DFT results

When indium gallium aluminum phosphide (InGa2AlP4) (Amm2, #38) is calculated with r²SCAN+D3(BJ)-ATM, the cell volume V is 342.8 Å³ and the number of formula units Z is 2.
We ran r2SCAN on TlSe-type KInS2 (I4/mcm) and found that its unit cell volume is 409.3 Å³ and its number of formula units Z is 4.
We ran PBEsol on hafnium titanium oxide (HfTi3O8) (P2, #3) and found that its conventional cell volume is 127.7 Å³ and its number of formula units Z is 1.
We ran r2SCAN on strontium platinum rhodium oxide (SrPt3Rh4O12) (Im-3, #204) and found that its cell volume is 438.8 Å³ and its number of atoms in the cell is 40.
When chalcopyrite copper aluminum diselenide is calculated with LDA, the volume of the unit cell (16 atoms) is 333.9 Å³ and the volume per atom is 20.87 Å³.
When delafossite LaCuO2 is calculated with PBEsol, the unit-cell volume (hexagonal axes) is 212.2 Å³, the number of atoms in the cell is 12 and the volume per atom is 17.68 Å³.
When Zr3Rh2PdAl3 (P-62m) is calculated with r2SCAN, the cell volume (9 atoms) is 156.0 Å³ and the volume per atom is 17.33 Å³.
We ran PBE+D3(BJ) on Sb2Se2Te (R-3m, #166) and found that its cell volume (hexagonal axes) is 418.0 Å³ and its number of formula units Z is 3.